PET-OMat-S (machine-learned potential) gives triclinic Ni4Pt3PdFe6 [P1] a unit cell volume (Z = 1) of 178.1 Å³ and a volume per atom of 12.72 Å³.

DFT-PBEsol gives rhombohedral Ga4Rh2Sc [R-3m] a unit cell volume (hexagonal axes, 21 atoms) of 329.6 Å³.

DFT-PBE gives tetragonal Ag2SrAs2 [P4/nmm] a unit cell volume (Z = 2) of 227.6 Å³.

DFT-PBEsol gives trigonal Hg4SSe3 [P3m1] a cell volume V of 225.2 Å³ and a number of atoms in the cell of 8.

r2SCAN+rVV10 predicts that trigonal Al4Mg3As6S8Br2 [P-3m1] has a unit cell volume (Z = 1) of 523.5 Å³.

r2SCAN+rVV10 predicts that rhombohedral FeLiK3H6 [R-3c] has a volume of the unit cell (hexagonal axes) of 864.6 Å³, a number of formula units Z of 6 and a volume per atom of 13.10 Å³.

DFT-r2SCAN predicts that hexagonal TlPdTb [P-62m] has a volume of the conventional unit cell of 199.3 Å³, a number of atoms in the cell of 9 and a volume per atom of 22.14 Å³.

PET-MAD-S 1.6 (machine-learned potential) gives tetragonal GaCd2NaS4 [I-42m] a unit-cell volume of 386.4 Å³ and a number of atoms in the cell of 16.

r2SCAN+rVV10 predicts that Ta3As2Te2 [R-3m] has a unit cell volume (hexagonal axes, Z = 3) of 445.8 Å³.

LAK gives cubic RuLaNaH6 [F-43m] a unit cell volume of 397.5 Å³, a number of atoms in the cell of 36 and a volume per atom of 11.04 Å³.

DFT-r2SCAN predicts that tetragonal GaScCa2O [P4/mmm] has a unit cell volume of 97.95 Å³ and a number of atoms in the cell of 5.

DFT-r2SCAN predicts that tetragonal Cd4MgTe5 [I-4m2] has a unit-cell volume of 699.8 Å³, a number of formula units Z of 2 and a volume per atom of 34.99 Å³.

r2SCAN+U predicts that tetragonal GaNiCs2O4 [I-4] has a unit cell volume of 283.7 Å³ and a number of atoms in the cell of 16.

DFT-PBE gives Sm3O4Br [P4/mmm] a unit cell volume of 150.6 Å³ and a number of formula units Z of 1.

PET-MAD-S 1.6 (machine-learned potential) predicts that tetragonal InBN2 [P-4m2] has a unit-cell volume of 39.78 Å³ and a number of formula units Z of 1.

MACE-MPA-0 (machine-learned potential) predicts that hexagonal TlHgGd [P63/mmc] has a unit cell volume (6 atoms) of 157.4 Å³.